First-principles data

r²SCAN+U gives braunite Mn₇SiO₁₂ an effective valence band density of states (300 K) of 1.4e+21 per cm³, a ΔE to next VB (same spin) of 0.00 eV and a magnitude of the VBM offset between spin channels of 1.82 eV.
DFT (PBEsol) gives PdMn₃As (#115) a mass per unit volume of 6.480 g cm⁻³, a mean nearest-neighbour distance of 2.420 Å, an a of 3.994 Å, a unit-cell edge length c of 5.562 Å and a mean Pd-site bond distance (CN = 8) of 2.672 Å.
r²SCAN+U predicts that Mn₂Y₂O₇ (#227) (temp. 600 K) has a force from third-order IFCs as % of that from second-order IFCs at classical thermal displacements of 18, a percent of heat-carrying phonon scattering due to four-phonon processes of 20 and a Wigner coherence term as a percentage of total κL of 25.
r2SCAN meta-GGA gives BiAuMg₂ (#123) an average Bader volume per Mg atom of 7.0 Å³, an average Bader volume per Au atom of 35.0 Å³ and an average Bader volume per Bi atom of 39.3 Å³.
PET-OMAD-S (machine-learned potential) gives Al₂GaAs₃ (#20) a volume per atom of 22.9 A^3/atom.
r2SCAN meta-GGA gives Y2NiRu (P4/mmm) (remark: metallic, and in good metals electrons carry most of the heat) a Wiedemann–Franz electronic thermal conductivity at 300 K of 86 W/m-K, a bulk-to-shear modulus ratio of 2.13, a compressional wave velocity of 4.80 km s⁻¹, a speed of sound (transverse waves) of 2.58 km s⁻¹, a mean sound speed of 2.88 km s⁻¹, a TD of 320 K and a theoretical minimum κL of 0.77 W/m-K.
DFT (PBEsol) predicts that Y2TaNbPb2 (P-4m2) has a near-Fermi-level density of states (DOS, window half-width ≈ 0.2 eV) of 0.982 states/eV per atom, a second-order elastic constant C11 of 105.9 GPa, a second-order elastic constant C12 of 118.2 GPa, a second-order elastic constant C13 of 64.24 GPa, a second-order elastic constant C33 of 174.9 GPa and a second-order elastic constant C44 of 44.56 GPa.
DFT (PBEsol) gives KInSTe (Cc) (on the lattice of AgInSTe) a computed smallest direct gap of 1.286 eV.